Crystal & Space group & System & Method & Result & experiment \\
\hline
B2 nickel monoaluminide & - & - & DFT-PBE & crystallographic density Dx 5.88 g/cm³; energy relative to the most stable decomposition products -51 meV/atom; E_coh per atom 4.75 eV atom⁻¹; DOS at the Fermi level 0.42 per eV per atom & density = 5.9 g/cm³ (B2) \\
Ta3C2S2 & P-3m1 & no spin & DFT-PBE & crystallographic density Dx 9.05 g/cm³; E_coh per atom 7.42 eV atom⁻¹; DOS at the Fermi level 0.40 per eV per atom & - \\
orthorhombic Mn3Li4O8 & F222, #22 & - & r²SCAN+U & crystallographic density Dx 4.12 g/cm³ & - \\
tetragonal Au4Mn & I4/m, #87 & - & DFT (r2SCAN) & crystallographic density Dx 16.42 g/cm³; energy relative to the most stable decomposition products -5 meV/atom; E_coh per atom 3.58 eV atom⁻¹; DOS at the Fermi level 0.29 per eV per atom & density = 16.7 g/cm³ (ordered tetragonal) \\